Computed values

TiTa4 intermetallic (#166)
functional: PBEsol+DMFT
Sommerfeld coefficient γ: 18.780 mJ/(mol K²)

VC (vanadium carbide) (#194), started as NiAs type
functional: PBEsol+DMFT
Sommerfeld coefficient γ: 4.640 mJ/(mol K²)
measured: VC (Fm-3m): Sommerfeld coefficient = 3.14 mJ/(mol K²) (nearly stoichiometric, composition closest to 1:1)

Ta2NbVN4 (tantalum niobium vanadium nitride) (#187), (11-20) face, 7.2 Å film
functional: PBEsol+DMFT
Sommerfeld coefficient γ: 17.920 mJ/(mol K²)

Nd3FeSn intermetallic (#221)
functional: PBEsol+DMFT
Sommerfeld coefficient γ: 9.950 mJ/(mol K²)

MnZn4Cd2 (I4/mmm)
functional: PBEsol+DMFT
remark: not the ground state
Sommerfeld coefficient γ: 12.404 mJ/(mol K²)

BaNiPb3 intermetallic (#107)
functional: PBEsol+DMFT
Sommerfeld coefficient γ: 4.920 mJ/(mol K²)

YScFe2CGe2 (#8)
functional: PBEsol+DMFT
Sommerfeld coefficient γ: 10.759 mJ/(mol K²)

SrNiSn3 intermetallic (#42)
functional: PBEsol+DMFT
Sommerfeld coefficient γ: 4.165 mJ/(mol K²)

Ti4Nb4Ta4CoCu3 (#215)
functional: PBEsol+DMFT
Sommerfeld coefficient γ: 51.10 mJ/(mol K²)

TcCl3 (technetium chloride) (#12), 2D sheet, 1 layer
functional: PBEsol+DMFT
Sommerfeld coefficient γ: 29.252 mJ/(mol K²)

V2Ti2S5Se3 (#6)
functional: PBEsol+DMFT
Sommerfeld coefficient γ: 29.94 mJ/(mol K²)

ZrV2S4Se2 (#164)
functional: PBEsol+DMFT
Sommerfeld coefficient γ: 54.486 mJ/(mol K²)